When Cd$_3$Mg$_5$ (#65) is calculated with MACE-MPA-0 (machine-learned potential), the unit cell volume (16 atoms) is 350.8 Å³ and the volume per atom is 21.92 Å³.

When KH3F4 (R-3c) is calculated with PET-MAD-S 1.6 (machine-learned potential) (remark: doubtful: it relaxed to a cell whose proportions differ from the given one's by over 8%), the volume of the unit cell (hexagonal axes, Z = 6) is 551.4 Å³.

We ran r2SCAN on Ca7Mg5Te4O24 (P-4) and found that its unit-cell volume is 462.0 Å³, its number of atoms in the cell is 40 and its volume per atom is 11.55 Å³.

We ran LAK on IrCoRuNb (#216) and found that its volume of the conventional unit cell (16 atoms) is 244.6 Å³.

We ran r2SCAN on SnCuTbS$_3$ (#11) and found that its unit cell volume is 266.2 Å³ and its number of atoms in the cell is 12.

We ran r2SCAN+rVV10 on V$_3$In$_2$Cl$_8$ (#194) and found that its unit-cell volume is 666.1 Å³, its number of formula units Z is 2 and its volume per atom is 25.62 Å³.

We ran LDA on ScSbSe2Te (R3m) and found that its unit-cell volume (hexagonal axes) is 389.8 Å³ and its number of atoms in the cell is 15.

When orthorhombic PdGe is calculated with PBE, the unit cell volume (8 atoms) is 132.3 Å³.

We ran r2SCAN on TlBiS2 (C2/m) and found that its unit cell volume (Z = 4) is 437.1 Å³.

When face-centered cubic Pb is calculated with r2SCAN, the unit cell volume is 124.0 Å³ and the number of atoms in the cell is 4.

When NbTaLi$_2$O$_6$ (#5) is calculated with MACE-MPA-0+D3(BJ) (machine-learned potential), the unit cell volume is 239.1 Å³, the number of formula units Z is 2 and the volume per atom is 11.96 Å³.

We ran r2SCAN on Cd$_2$Cs$_2$F$_4$BrCl (#107) and found that its volume of the unit cell is 518.7 Å³ and its number of formula units Z is 2.

We ran r2SCAN+rVV10 on La$_2$PbS$_4$ (#122) and found that its conventional cell volume (28 atoms) is 674.8 Å³ and its volume per atom is 24.10 Å³.

We ran r2SCAN on Fe$_2$LuSi$_2$ (#57) and found that its cell volume V is 278.4 Å³ and its number of atoms in the cell is 20.

We ran r2SCAN on MoSi2-type AlAu$_2$ (#139) and found that its unit cell volume (Z = 2) is 98.28 Å³.

We ran r2SCAN on KP$_6$ (#221) and found that its volume of the conventional unit cell (Z = 1) is 225.2 Å³ and its volume per atom is 32.18 Å³.

We ran Buckingham (force field) on TiO$_2$ (anatase) and found that its cell volume V (12 atoms) is 136.0 Å³.

We ran r2SCAN on NiTiLa$_2$O$_6$ (#148) and found that its unit cell volume (hexagonal axes) is 361.1 Å³, its number of formula units Z is 3 and its volume per atom is 12.04 Å³.

When TaSbCl (#156) is calculated with PBE+D3(BJ), the volume of the unit cell (3 atoms) is 64.35 Å³.

When In$_2$Ga$_6$As$_6$BiP (#44) is calculated with PET-MAD-S 1.6 (machine-learned potential), the volume of the unit cell is 798.0 Å³, the number of formula units Z is 2 and the volume per atom is 24.94 Å³.

When chalcopyrite CuInSe2 (I-42d) is calculated with PBEsol, the unit cell volume (16 atoms) is 386.1 Å³.

We ran PET-MAD-S 1.6 (machine-learned potential) on Al2GaP3 (Imm2) and found that its unit cell volume (Z = 2) is 245.2 Å³.

When CuPt$_6$Sb (#139) is calculated with MACE-MPA-0 (machine-learned potential), the unit cell volume is 252.7 Å³ and the number of formula units Z is 2.

When ZnPbCs$_2$Br$_6$ (#225) is calculated with r2SCAN+rVV10, the cell volume is 1368 Å³ and the number of formula units Z is 4.